Simulation summary

Q: What does DFT (r2SCAN) give for ScHfF7 (space group P42mc)?
A: The unit cell volume is 253.8 Å³ and the number of atoms in the cell is 18.

Q: What does DFT (r2SCAN) give for Dy4Mg2ZrSiO12 (space group P-1)?
A: The unit cell volume is 226.4 Å³, the number of formula units Z is 1 and the volume per atom is 11.32 Å³.

Task: estimate the BEEF-vdW result for TaCuTe5 (space group Cmcm).
Answer: volume of the conventional unit cell 825.7 Å³ and number of formula units Z 4

Q: What does DFT (PBEsol) give for Zr2ZnGa (space group P4/mmm)?
A: The unit cell volume is 71.72 Å³, the number of atoms in the cell is 4 and the volume per atom is 17.93 Å³.

Task: estimate the DFT (r2SCAN) result for UN2 (space group Fm-3m).
Answer: conventional cell volume 145.9 Å³ and number of atoms in the cell 12

Task: estimate the r2SCAN+U+rVV10 result for YCoTiI7 (space group P-1).
Answer: unit-cell volume (Z = 2) 728.4 Å³

Q: What does r2SCANh give for BiRhTi4Sn14O40 (space group P-1)?
A: The unit-cell volume (60 atoms) is 700.8 Å³.

Task: estimate the DFT (PBE) result for BaCdAsF (space group P4/nmm).
Answer: unit cell volume (Z = 2) 191.7 Å³